Formula & Symmetry & Case & Functional & Remark & Result & measured \\
\hline
C38H30N2O2 & No. 2 & - & r²SCAN+rVV10 shifted to the HSE06 gap & - & refractive index at 589 nm (at 29° from c) 1.78; refractive index at 589 nm (at 46° from b) 1.87; refractive index at 589 nm (at 35° from a) 2.17 & - \\
Ti4PN2S & No. 187 & - & r2SCAN & - & mean Bader basin volume (Ti) 8.7 Å³; mean Bader basin volume (P) 19.4 Å³; mean Bader basin volume (N) 11.9 Å³; mean Bader basin volume (S) 18.9 Å³ & - \\
Zr2RuIn & No. 123 & keeping the Zr2FeIn lattice & PET-OMat-S (machine-learned potential) & - & lowest optical phonon at the zone centre (negative if imaginary) 106.8 cm⁻¹ & - \\
SrCo(AsO4)(OH) & P212121 & (010) surface, ending in O over H and 2 O, from the bulk band edges & r²SCAN+U & - & surface ionization energy 6.22 eV & - \\
Ag2Zn5 & No. 166 & - & r2SCAN & - & reflectance (450 nm) 75 %; reflectance (550 nm) 71 %; reflectance (633 nm) 74 %; reflectance (650 nm) 75 % & - \\
Cs2WCl2F4 & No. 12 & - & r²SCAN+U+rVV10 & - & field gradient Vzz (Cs) -6.23 ×10²¹ V/m²; field gradient's asymmetry (Cs) 0.52; quadrupole coupling size (Cs) 0.517 MHz; highest NQR line (Cs) 0.108 MHz; field gradient Vzz (W) 10.4 ×10²¹ V/m²; field gradient's asymmetry (W) 0.65 & - \\
Li3PrBi2 & No. 164 & electrons as charge carriers & HSE06 & - & highest power factor over relaxation time (with a coefficient of at least 100 microvolt per K, 300 K) 8.6 ×10¹⁰ W/(m K² s); highest power factor over relaxation time (with a coefficient of at least 100 microvolt per K, 600 K) 34 ×10¹⁰ W/(m K² s) & - \\
CaY2Zn9 & No. 166 & - & r2SCAN & - & states at the Fermi level per eV per atom of its element (Ca 3d) 0.58; states at the Fermi level per eV per atom of its element (Y 4d) 1.30; states at the Fermi level per eV per atom of its element (Zn 3d) 0.011 & - \\
zinc blende cadmium(II) sulfide & - & uniaxially strained by +2% along [110], zero transverse strain & SOGGA11-X & - & calculated smallest direct gap 3.772 eV & unstrained CdS (zincblende, F-43m): band gap 2.4 eV (300 K, direct) \\
Cd5Cu & Cmmm & at 8 GPa & SevenNet-0 (machine-learned potential) & - & volume 18.3 Å³/atom & - \\
SrMg2Au & Cmcm & - & r2SCAN & - & wavelength (dip in reflectance) 560 nm; reflectance (dip in reflectance) 54 % & - \\
TiV4S8 & No. 194 & - & r2SCAN & - & Curie Weiss temperature -324 K & - \\
Pb3(BO3)2 & No. 12 & - & harmonic phonons in HSE06+D3 (as a correction to r²SCAN+rVV10's) & - & lowest optical phonon at Γ (negative if imaginary) by HSE06 36 cm⁻¹; highest phonon at Γ without the LO shift by HSE06 1277 cm⁻¹; lowest phonon among the waves that double the cell (negative if imaginary) by HSE06 6 cm⁻¹; top of the phonon spectrum by HSE06 1338 cm⁻¹ & - \\
ordered ZnSe0.2S0.8 & No. 82 & bands: hse06, direction: fastest, kelvin: 300, field: 100, length: 50 & ensemble Monte Carlo (on r²SCAN's valleys corrected by HSE06) & - & maximum drift velocity of electrons 1.86 10⁷ cm/s; field at which electrons reach 90% of their maximum velocity 46 kV/cm; field at the electrons' peak velocity 60 kV/cm; fall of the electrons' velocity between the field of its maximum and twice that field 35 %; drift velocity of electrons at 100 kV/cm 1.38 10⁷ cm/s; mean energy of electrons at 100 kV/cm 0.858 eV & - \\
AgSbO(SeO3)2 & No. 63 & - & r²SCAN+rVV10 & has imaginary modes; without LO-TO splitting & highest zone-center phonon 860 cm-1 & - \\
Rb2SnTeSe2 & No. 2 & 119Sn Mössbauer spectrum & r²SCAN+rVV10 & - & isomer shift against CaSnO3 or SnO2 (Sn) 1.60 mm/s; quadrupole splitting (Sn) 1.14 mm/s; field gradient Vzz (Sn) -12.4 ×10²¹ V/m²; field gradient's asymmetry (Sn) 0.82 & - \\
MgZr2Rh3 & No. 123 & keeping the MgTi2Rh3 lattice & r2SCAN & - & resistivity from phonons at 300 K (in the basal plane) 37.95 μΩ cm; resistivity from phonons at 300 K (along c) 32.73 μΩ cm; electron-phonon coupling constant λ 0.679; electrons' mean free path at 300 K 4.702 nm & - \\
Ca2MnSbO6 & No. 2 & - & r²SCAN+U & - & rms displacement along one axis at 298 K (Ca) 0.081 Å; rms displacement along one axis at 298 K (Mn) 0.063 Å; rms displacement along one axis at 298 K (Sb) 0.053 Å; rms displacement along one axis at 298 K (O) 0.081 Å & - \\
CuBr2·4H2O & No. 14 & - & r²SCAN+rVV10 shifted to the HSE06 gap & - & refractive index at 589 nm (nearly perpendicular to the ab plane) 1.65; refractive index at 589 nm (at 4° from a) 1.86; refractive index at 589 nm (along b) 1.97 & - \\
Ag2SiSe3 & Cc & (11-1) surface & r2SCAN & - & surface energy 0.30 J/m2 & - \\
tetragonal MoO2 (101)/trigonal GeO2 (10-10) interface & - & - & r²SCAN+rVV10 with HSE06 band edges & this method failed a lab check: a barrier's change between two metals on one substrate & electron barrier 0.564 eV; hole barrier 4.87 eV & - \\
K4BeAs2 & No. 166 & - & GLLB-SC & - & calculated excess of the least direct gap over the band gap in GLLB-SC 0.02 eV & - \\
Ba3NiRuIrO9 & P-3m1 & - & HSE06 & - & calculated band gap 1.09 eV & - \\
MnGaGe & P4/nmm & - & vdW-DF & - & calculated band gap 0.00 eV & - \\